Calculated properties

Fe2CoRh [Fm-3m] / PBEsol / conventional cell volume 192.9 Å³ / number of atoms in the cell 16 / volume per atom 12.06 Å³
Ba2Si(BF4)2F6 [No. 12] / r2SCAN / cell volume 486.0 Å³ / number of formula units Z 2
Ca2Pd2Zn15 [R-3m] / r2SCAN / cell volume (hexagonal axes, Z = 3) 899.5 Å³
CoAl3 [No. 123] / r2SCAN / unit cell volume 55.12 Å³ / number of formula units Z 1 / volume per atom 13.78 Å³
SrNiF5 [No. 12] / r2SCAN+U / conventional cell volume (14 atoms) 173.0 Å³
BeCdHgSe3 [No. 156] / HSE06 / cell volume V (6 atoms) 150.2 Å³
AcBi2O4Br [No. 123] / r2SCAN / unit cell volume 154.1 Å³ / number of formula units Z 1 / volume per atom 19.26 Å³
Y2ZrMoO8 [I-4] / r2SCAN / unit cell volume 299.3 Å³ / number of atoms in the cell 24
PbRuTeO6 [No. 149] / vdW-DF2 / unit cell volume 138.9 Å³ / number of atoms in the cell 9
FeTi2O5 [Cmcm] / r2SCAN+U / unit cell volume 372.2 Å³ / number of formula units Z 4
HfSi4Ge5 [Cm] / PET-OMat-S (machine-learned potential) / unit cell volume (20 atoms) 469.3 Å³
BaNi2Si [No. 59] / PBEsol / cell volume 153.6 Å³ / number of formula units Z 2
Li4BN2(N3) [No. 12] / HSE06 / cell volume V 214.6 Å³ / number of formula units Z 2
LuCuS2 [No. 156] / PET-MAD-S 1.6 (machine-learned potential) / unit-cell volume 77.41 Å³ / number of atoms in the cell 4 / volume per atom 19.35 Å³
TaRhCo4 [No. 216] / MACE-MPA-0 (machine-learned potential) / unit cell volume (24 atoms) 299.5 Å³ / volume per atom 12.48 Å³
BaPtIn4 [No. 63] / r2SCAN / cell volume 622.3 Å³ / number of formula units Z 4
YMg2 [P63/mmc] / LDA / cell volume (12 atoms) 292.1 Å³
GeCu3 [No. 194] / LAK / unit cell volume 104.4 Å³ / number of formula units Z 2
rock salt HfN / r2SCAN / conventional cell volume (8 atoms) 91.82 Å³
Sc5Co4Si6 [Immm] / PBE / volume of the unit cell 460.2 Å³ / number of formula units Z 2
Na2CdSiSe4 [No. 82] / r2SCAN-L / unit-cell volume 449.3 Å³ / number of formula units Z 2
NbRh3B [Pm-3m] / r2SCAN / unit-cell volume 67.66 Å³ / number of formula units Z 1
TiVCr2N4 [Pmmm] / PBEsol (remark: doubtful) / unit cell volume 69.59 Å³ / number of atoms in the cell 8
V3CP [No. 63] / r2SCAN / unit cell volume (Z = 4) 224.2 Å³
K2ThAu2Te4 [No. 12] / MS0 / cell volume (Z = 2) 630.4 Å³
PbPdO2 [No. 74] / PET-OMat-S (machine-learned potential) / volume of the conventional unit cell (Z = 4) 252.3 Å³
PrP3O9·5H2O [No. 2] / r2SCAN+rVV10 / cell volume (Z = 2) 573.4 Å³
Ge2SbBiTe5 [No. 156] / LDA / conventional cell volume 256.8 Å³ / number of atoms in the cell 9
CuPdAs [No. 216] / PBEsol / unit-cell volume (12 atoms) 189.4 Å³
RbAuS3 [C2/c] / r2SCAN+rVV10 / unit cell volume 535.8 Å³ / number of formula units Z 4 / volume per atom 26.79 Å³
Ca2Ni2In [C2/c] / r2SCAN / unit cell volume (20 atoms) 416.4 Å³
CuNiF4 [No. 65] / r2SCAN / volume of the unit cell 136.8 Å³ / number of atoms in the cell 12 / volume per atom 11.40 Å³